Calculated properties

Pb3SSe2 (C2/m); r²SCAN (remark: doubtful); CBM effective mass: 0.16 m_e
strontium aluminum phosphide (Sr₃Al₅P) (P-62m, No. 189); r²SCAN; density: 3.17 g/cc; decomposition energy (negative if stable): 302 meV atom⁻¹; cohesive energy Ec: 3.21 eV/atom; N(EF): 0.35 per eV per atom
calcium platinum gold antimonide (CaPtAuSb₂) (P2₁/m, No. 11); r²SCAN; Ca-3d N(EF) per eV per Ca atom: 0.13; Pt-5d N(EF) per eV per Pt atom: 0.21; Au-5d N(EF) per eV per Au atom: 0.072; Sb-5s N(EF) per eV per Sb atom: 0.031; Sb-5p N(EF) per eV per Sb atom: 0.32
MnCo2 (I4/mmm); r²SCAN; ρλ along the worst axis: 13.1 ×10⁻¹⁶ Ω m²; degree of spin polarization of the current: 77 %
WSTe (P-6m2, No. 187), Cl_Te, 1/8 substitution; rVV10; substitution energy E_sub: -0.91 eV
intermetallic MnCoCuZn (F-43m, No. 216); r²SCAN; calculated E_gap: 0.00 eV
Ba₄SbO₆ (R-3c, No. 167); HSE06; calculated E_gap: 0.00 eV
Ru₂Y₂Si₂B (C2/m, No. 12); r²SCAN; imaginary dielectric function ε2 (interband only) at 0.5 eV: 30; imaginary dielectric function ε2 (interband only) at 0.75 eV: 21; imaginary dielectric function ε2 (interband only) at 1 eV: 21; imaginary dielectric function ε2 (interband only) at 1.25 eV: 19; imaginary dielectric function ε2 (interband only) at 1.5 eV: 17; imaginary dielectric function ε2 (interband only) at 2 eV: 13